Calculated properties

r2SCAN gives AlGaN4Sc2 (space group Cm) a cell volume V of 163.0 Å³ and a number of formula units Z of 2.
r2SCAN gives Cu5KS3 (space group Pmma) a cell volume V (18 atoms) of 316.4 Å³.
PBEsol gives CdAl3N (space group Pm-3m) a cell volume V of 71.60 Å³ and a number of atoms in the cell of 5.
r2SCAN predicts that Ag3CrO6 (space group Cmc21) has a cell volume V (40 atoms) of 550.8 Å³.
r2SCAN predicts that pseudowollastonite-type SrGeO3 (space group C2/c) has a cell volume V (60 atoms) of 958.8 Å³.
PBE predicts that MgHgSeTe (space group R3m) has a cell volume V (hexagonal axes) of 382.4 Å³ and a number of formula units Z of 3.
PBEsol predicts that Se2TeZr3 (space group R32) has a cell volume V (hexagonal axes) of 373.9 Å³ and a number of atoms in the cell of 18.
PET-MAD-S 1.6 (machine-learned potential) predicts that GaInRh4TiZn (space group I-4m2) has a cell volume V (32 atoms) of 464.4 Å³ and a volume per atom of 14.51 Å³.
PBE predicts that TeZn (space group P-1) has a cell volume V (Z = 8) of 470.2 Å³.
BLYP gives Au2CuSc3 (space group P-3m1) a cell volume V of 234.6 Å³, a number of atoms in the cell of 12 and a volume per atom of 19.55 Å³.
r2SCAN gives BiPt3Se5 (space group P31m) a cell volume V of 198.7 Å³ and a number of atoms in the cell of 9.
r2SCAN gives B12CaY (space group Fm-3m) a cell volume V (56 atoms) of 555.0 Å³ and a volume per atom of 9.910 Å³.
r2SCAN predicts that Li2RuZr3 (space group P4/mmm) has a cell volume V (Z = 1) of 109.6 Å³.
PET-OMat-S (machine-learned potential) predicts that SnGeS4 (space group I-4) has a cell volume V of 337.5 Å³, a number of atoms in the cell of 12 and a volume per atom of 28.13 Å³.
r2SCAN gives F7InSr2 (space group P21/c) a cell volume V (Z = 4) of 557.2 Å³.
HSE06 gives BaHgI2O2Pb (space group Cm) a cell volume V of 397.2 Å³ and a number of atoms in the cell of 14.
SevenNet-l3i5 (machine-learned potential) predicts that AgIn4Ni (space group P4/mmm) has a cell volume V of 137.5 Å³ and a number of atoms in the cell of 6.
r2SCAN+rVV10 predicts that FePb2Sb (space group C2/m) has a cell volume V (160 atoms) of 4368 Å³.
PBEsol+U gives SnPbTi2O6 (space group I4mm) (remark: doubtful: it relaxed to a cell whose proportions differ from the given one's by over 8%) a cell volume V (20 atoms) of 256.1 Å³.
PBEsol predicts that CoTa2O6 (space group P42/mnm) has a cell volume V (Z = 2) of 203.4 Å³ and a volume per atom of 11.30 Å³.
r2SCAN+U gives AgC4Fe3O12 (space group R32) a cell volume V (hexagonal axes, 60 atoms) of 626.4 Å³.
r2SCAN gives MnNiSc6 (space group Amm2) a cell volume V (Z = 20) of 3390 Å³ and a volume per atom of 21.19 Å³.
r2SCAN+U gives CaFeO24P6Sb2Ti (space group R3) a cell volume V (hexagonal axes, Z = 3) of 1344 Å³ and a volume per atom of 12.80 Å³.
LDA gives LiNO3 (space group R-3c) a cell volume V (hexagonal axes) of 262.5 Å³ and a number of atoms in the cell of 30.